At the HSE06+D3 level, MgSn2O3 [C2/m] shows a cell volume V (24 atoms) of 402.3 Å³ and a volume per atom of 16.76 Å³. According to HSE06, tetragonal LaAsO4 (lanthanum orthoarsenate) [I41/amd, No. 141] has a cell volume V (Z = 4) of 358.7 Å³ and a volume per atom of 14.95 Å³. According to r2SCAN, SrAlF6 [Fm-3m] has a cell volume V of 595.0 Å³ and a number of formula units Z of 4. According to r2SCAN, orthorhombic lanthanum aluminum nitride (LaAlN2) [Pna21, No. 33] has a cell volume V of 240.5 Å³ and a number of formula units Z of 4. According to r²SCAN+D3(BJ)-ATM, tetragonal lithium yttrium selenide (LiYSe2) [I41/amd, No. 141] has a cell volume V (16 atoms) of 367.2 Å³. At the PET-OMat-S (machine-learned potential) level, tetragonal intermetallic Pt2Au [I4/mmm, No. 139] shows a cell volume V (6 atoms) of 98.01 Å³. At the r2SCAN level, AlHf4N3 [P63/mmc] shows a cell volume V of 217.8 Å³ and a number of atoms in the cell of 16. At the revTPSS level, orthorhombic perovskite lanthanum gallium oxide shows a cell volume V (Z = 4) of 238.2 Å³. At the PBE level, orthorhombic tantalum vanadium oxide (Ta4VO4) [Cmmm, No. 65] shows a cell volume V (18 atoms) of 223.4 Å³. At the r²SCAN+rVV10 level, hexagonal lanthanum carbide (LaC6) [P63/mmc, No. 194] shows a cell volume V of 154.8 Å³ and a number of formula units Z of 2. According to r²SCAN+D3(BJ), TlAlSSe [Pm] has a cell volume V (Z = 2) of 211.1 Å³. According to PBE+D3(BJ), monoclinic MoTe2 (molybdenum(IV) telluride) [P21/m, No. 11] has a cell volume V (12 atoms) of 288.5 Å³.